First-principles data

According to r2SCAN+rVV10 with HSE06 band edges, the tetragonal CuBSe₂(103)/tetragonal Cu₂ZnGeS₄(103) heterojunction has a valence offset (film less substrate) of 0.41 eV and a conduction offset (film less substrate) of 1.09 eV. At the r2SCAN+rVV10 with HSE06 band edges level, the t-HfO₂(100)/cubic TiPtSn(110) heterojunction shows a valence offset (film less substrate) of -3.84 eV and a conduction offset (film less substrate) of 1.26 eV. At the r2SCAN+rVV10 with HSE06 band edges level, the t-HfO₂(101)/tetragonal CuAlS₂(101) heterojunction, lattice match 3 shows a valence offset (film less substrate) of -3.14 eV and a conduction offset (film less substrate) of 0.0304 eV. At the r2SCAN+rVV10 with HSE06 band edges level, F-43m YPtSb(110) on Fm-3m NaI(110), fit 3 shows a valence offset (film less substrate) of 3.49 eV and a conduction offset (film less substrate) of -0.339 eV. At the r2SCAN+rVV10 with HSE06 band edges level, the cubic NaBr(100)/rhombohedral GeTe(11-20) heterojunction shows a valence offset (film less substrate) of -2.25 eV and a conduction offset (film less substrate) of 2.38 eV. At the r2SCAN+rVV10 with HSE06 band edges level, P-4m2 AlInAs2(100) [zincblende (110)] on P-4m2 AlInP2(100) [zincblende (110)] shows a valence offset (film less substrate) of 0.582 eV and a conduction offset (film less substrate) of -0.207 eV. According to r2SCAN+rVV10 with HSE06 band edges, the tetragonal AgInSe₂(110)/chalcopyrite AgAlTe₂(110) heterojunction (remark: not checked against measurements) has a valence offset (film less substrate) of -0.31 eV and a conduction offset (film less substrate) of -1.39 eV. At the r2SCAN+rVV10 with HSE06 band edges level, the 4H SiC(10-10)/cubic BaS(100) heterojunction shows a valence offset (film less substrate) of 1.24 eV and a conduction offset (film less substrate) of 1.31 eV. According to r2SCAN+rVV10 with HSE06 band edges, the orthorhombic InS(010)/cubic C(111) heterojunction has a valence offset (film less substrate) of 0.61 eV and a conduction offset (film less substrate) of -2.81 eV. At the r2SCAN+rVV10 level, the cubic CuBr(110)/tetragonal CuAlSe₂(110) heterojunction (remark: this method missed its lab check) shows a valence offset (film less substrate) of 0.26 eV and a conduction offset (film less substrate) of -0.40 eV. According to r2SCAN+rVV10 with HSE06 band edges, the trigonal BaMg₂As₂(10-11)/cubic C(111) heterojunction has a valence offset (film less substrate) of 0.38 eV and a conduction offset (film less substrate) of -3.35 eV. According to r2SCAN+rVV10 with HSE06 band edges, the cubic RuS₂(100)/cubic Si(100) heterojunction has a valence offset (film less substrate) of -0.866 eV and a conduction offset (film less substrate) of -0.233 eV. According to r2SCAN+rVV10 with HSE06 band edges, the antifluorite Na₂O(111)/rhombohedral RbLaSe₂(0001) heterojunction has a valence offset (film less substrate) of -0.29 eV and a conduction offset (film less substrate) of 0.43 eV. According to r2SCAN+rVV10 with HSE06 band edges, the cubic NaF(100)/orthorhombic MgB₄(101) heterojunction has a valence offset (film less substrate) of -8.26 eV and a conduction offset (film less substrate) of -0.0983 eV. At the r2SCAN+rVV10 with HSE06 band edges level, the cubic CdSe(110)/cubic InP(110) heterojunction shows a valence offset (film less substrate) of -0.436 eV and a conduction offset (film less substrate) of -0.428 eV. According to r2SCAN+rVV10 with HSE06 band edges, I41/a CaWO4(112) on P-6m2 GaSe(0001) has a valence offset (film less substrate) of -3.13 eV and a conduction offset (film less substrate) of 0.67 eV.